First-principles data

With r²SCAN+SOC, we obtain for Zr6PdSe2 (space group P-62m) a unit cell volume (Z = 1) of 181.2 Å³. With PBEsol, we obtain for Rh2MoO6 (space group P42/mnm) a unit cell volume of 190.2 Å³, a number of formula units Z of 2 and a volume per atom of 10.57 Å³. Calculations on Li2UO4 (space group I4/mmm) with PBEsol yield a unit cell volume (14 atoms) of 193.9 Å³. Calculations on Y2Ta2O9 (space group C2/m) with MACE-MPA-0 (machine-learned potential) yield a unit cell volume of 366.6 Å³ and a number of formula units Z of 2. With PBEsol, we obtain for Mg3CuZn2CdSi2 (space group Amm2) a unit cell volume of 305.6 Å³ and a number of formula units Z of 2. Calculations on V6CrRu (space group Cmmm) with r²SCAN yield a unit cell volume (Z = 2) of 206.4 Å³. With r²SCAN, we obtain for LiTl8YCu6F24 (space group Pm-3) a unit cell volume of 583.6 Å³, a number of atoms in the cell of 40 and a volume per atom of 14.59 Å³. With MEAM (force field), we obtain for WNi7 (space group Fm-3m) a unit cell volume (Z = 4) of 366.1 Å³ and a volume per atom of 11.44 Å³. Calculations on Na4LiBr5 (space group C2/m) with r²SCAN+rVV10 yield a unit cell volume of 491.0 Å³, a number of formula units Z of 2 and a volume per atom of 24.55 Å³. Calculations on ordered GeSe0.75S0.25 (space group Pmn21) with r²SCAN+rVV10 yield a unit cell volume of 356.3 Å³ and a number of atoms in the cell of 16. Calculations on B2 NiBe with LDA yield a unit cell volume (2 atoms) of 16.69 Å³ and a volume per atom of 8.347 Å³. With r²SCAN, we obtain for NaHgSc2Te4 (space group P4/mmm) a unit cell volume (Z = 1) of 220.3 Å³. With PET-OMat-S (machine-learned potential), we obtain for Li2Be2PAs (space group P4mm) a unit cell volume of 82.17 Å³ and a number of atoms in the cell of 6. Calculations on ordered Ta0.5Nb0.5N (space group P-3m1) with PBEsol yield a unit cell volume (8 atoms) of 83.42 Å³. Calculations on L12-ordered Fe3Pt with PBEsol yield a unit cell volume of 49.51 Å³ and a number of atoms in the cell of 4. Calculations on TaPt2 (space group Pnma) with r²SCAN yield a unit cell volume of 190.7 Å³ and a number of atoms in the cell of 12. Calculations on W2MoSi6 (space group C222) with PBE yield a unit cell volume (Z = 2) of 244.0 Å³. With LDA, we obtain for B2 LiMg (space group Pm-3m) a unit cell volume (2 atoms) of 37.88 Å³. With r²SCAN+rVV10, we obtain for NpBr3 (space group Cmcm) a unit cell volume (16 atoms) of 477.0 Å³ and a volume per atom of 29.81 Å³. With MACE-MPA-0 (machine-learned potential), we obtain for Pt6TeSe5 (space group R32) a unit cell volume (hexagonal axes) of 722.3 Å³ and a number of atoms in the cell of 36. Calculations on Zn5HgSe6 (space group P3m1) with SevenNet-0 (machine-learned potential) yield a unit cell volume (Z = 1) of 297.0 Å³ and a volume per atom of 24.75 Å³. Calculations on ordered Zr0.5Ti0.5Cu (space group P4mm) with MACE-MPA-0 (machine-learned potential) yield a unit cell volume of 193.0 Å³ and a number of atoms in the cell of 12. With r²SCAN, we obtain for ScCoGeC (space group Pmc21) a unit cell volume (Z = 6) of 341.9 Å³ and a volume per atom of 14.25 Å³. With r²SCAN, we obtain for Sc6CN2 (space group C2/m) a unit cell volume of 296.5 Å³ and a number of formula units Z of 2. Calculations on Fe4Rh3Ir9 (space group P-42m) with r²SCAN yield a unit cell volume (16 atoms) of 218.7 Å³ and a volume per atom of 13.67 Å³. With HSE06, we obtain for LiHg2GaTe4 (space group I-42m) a unit cell volume (Z = 2) of 521.8 Å³. With r²SCAN, we obtain for Li7P (space group Fm-3m) a unit cell volume (32 atoms) of 529.0 Å³ and a volume per atom of 16.53 Å³. Calculations on SrNiIrZn (space group R3m) with r²SCAN yield a unit cell volume (hexagonal axes) of 242.9 Å³ and a number of formula units Z of 3. With r²SCAN, we obtain for LiSr2AlGe2 (space group Imm2) a unit cell volume of 307.8 Å³ and a number of atoms in the cell of 12. Calculations on Cs2Hg (space group P42/mnm) with r²SCAN yield a unit cell volume (6 atoms) of 464.0 Å³ and a volume per atom of 77.33 Å³. With r²SCAN, we obtain for ZrOsGe (space group P-62m) a unit cell volume (9 atoms) of 149.6 Å³. With MS2, we obtain for HfPtAl (space group P-62m) a unit cell volume (9 atoms) of 153.7 Å³.